| formula | method | remark | result |
|---|---|---|---|
| IrO2 (110) on IrGe (101) | r2SCAN+rVV10 | - | work of interfacial separation 2.29 J/m2; shortest interatomic distance across the interface 1.85 Å; junction contact potential 0.97 eV |
| BaSe3 (100) on Y3TaO7 (110), lattice match 2 | r2SCAN+rVV10 | - | work of interfacial separation 1.03 J/m2; shortest interatomic distance across the interface 2.48 Å; interface dipole potential 0.726 eV |
| Cmc21 MoP2(111) on Pnma Sb2S3(100) | r2SCAN+rVV10 | this method failed a lab check: work of separation | work of interfacial separation 0.646 J/m2 |
| HfTe2 (0001) on Cs2S3 (110) | r2SCAN+rVV10 | this method failed a lab check: work of separation | work of interfacial separation 0.25 J/m2 |
| MoB (001) on cubic SrZrO3 (100) | r2SCAN+rVV10 | this method failed a lab check: work of separation | work of interfacial separation 1.36 J/m2 |
| LaNi2 (111) on SrSn (010) | r2SCAN+rVV10 | - | work of interfacial separation 1.23 J/m2; shortest interatomic distance across the interface 2.73 Å |
| Mo3Ga (100) on CaGe2O5 (100) | r2SCAN+rVV10 | this method failed a lab check: work of separation | work of interfacial separation 2.32 J/m2 |
| P4mm PbTiO3(100) on P63mc CdSe(0001)A | r2SCAN+rVV10 | - | work of interfacial separation 0.72 J/m2; shortest interatomic distance across the interface 2.36 Å; interface dipole potential -0.36 eV |
| HfC (110) with a Hf (0001) overlayer | r2SCAN+rVV10 | - | work of separation (WoS) 4.89 J/m2; min(W_sep, 2γ_metal) 4.33 J/m2; equilibrium wetting angle θeq 0 °; equilibrium interfacial distance d0 1.88 Å |
| BaF2 (110) on hexagonal MoTe2 (0001) | r2SCAN+rVV10 | - | work of interfacial separation 0.240 J/m2; shortest interatomic distance across the interface 3.45 Å; interface dipole potential -0.341 eV |
| Co2FeAl (100) on CsBr (100) | r2SCAN+rVV10 | this method failed a lab check: work of separation | work of interfacial separation 0.52 J/m2 |
| Cmcm InBr(110) on Pnma MoO3(100) | r2SCAN+rVV10 | - | work of interfacial separation 0.319 J/m2; shortest interatomic distance across the interface 2.81 Å |
| Fm-3m YP(100) on I4/mmm SnF4(001) | r2SCAN+rVV10 | this method failed a lab check: work of separation | work of interfacial separation 0.961 J/m2 |
| Gd2Ti2O7 (110) on Cu2SiS3 (010) | r2SCAN+rVV10 | - | work of interfacial separation 0.97 J/m2; shortest interatomic distance across the interface 1.63 Å; interface dipole potential -1.74 eV |
| TiO2 (101) (I4_1/amd) on MgTi2O5 (001) | r2SCAN+rVV10 | - | work of interfacial separation 1.33 J/m2; shortest interatomic distance across the interface 1.96 Å; interface dipole potential 2.22 eV |
| I41/amd ScVO4(101) on P-4m2 InGaP2(112) [zincblende (110)] | r2SCAN+rVV10 | - | work of interfacial separation 0.53 J/m2; shortest interatomic distance across the interface 2.11 Å; interface dipole potential -0.90 eV |
| Ta5Si3 (110) on ZrN (100) | r2SCAN+rVV10 | - | work of interfacial separation 2.64 J/m2; shortest interatomic distance across the interface 2.14 Å; junction contact potential 2.00 eV |
| TiN (100) on HfN (100) | r2SCAN+rVV10 | - | work of interfacial separation 1.35 J/m2; shortest interatomic distance across the interface 2.34 Å; junction contact potential 0.658 eV |
| BeO (11-20) on CdAs2O6 (10-11) | r2SCAN+rVV10 | - | work of interfacial separation 1.26 J/m2; shortest interatomic distance across the interface 1.63 Å; interface dipole potential -0.590 eV |
| Pca21 ZrO2(110) on Pm-3m K3AuO(110) | r2SCAN+rVV10 | - | work of interfacial separation 1.72 J/m2; shortest interatomic distance across the interface 1.96 Å; interface dipole potential 3.95 eV |
| Rb2SnCl6 (100) on CdO (100) | r2SCAN+rVV10 | - | work of interfacial separation 0.24 J/m2; shortest interatomic distance across the interface 2.91 Å; interface dipole potential -0.35 eV |
| Fm-3m ZrO2(110) on Pnma GeS(001) | r2SCAN+rVV10 | - | work of interfacial separation 1.02 J/m2; shortest interatomic distance across the interface 1.87 Å; interface dipole potential -0.52 eV |
| B2O3 (01−11) with a Ru (0001) overlayer | r2SCAN+rVV10 | this method failed a lab check: a work of adhesion's change between two substrates | work of separation (WoS) 0.65 J/m2; min(W_sep, 2γ_metal) 0.65 J/m2; equilibrium wetting angle θeq 143 ° |
| hexagonal GaN (11-20) on MoO3 (100) | r2SCAN+rVV10 | - | work of interfacial separation 0.81 J/m2; shortest interatomic distance across the interface 2.00 Å; interface dipole potential -0.60 eV |